{"compound": "La5Pt3Cu2Al15", "space_group": "I4mm", "method": "r2SCAN meta-GGA", "B_0 [GPa]": 92}
{"compound": "AgPbPuSe3", "space_group": "P21/m", "method": "r2SCAN+rVV10", "E_f [eV/atom]": -1.01}